* Li3V2O4F2 [P21/m]: r²SCAN+U electron m* (∥ a) 3.9 mₑ, effective electron mass in the b direction 7.3 mₑ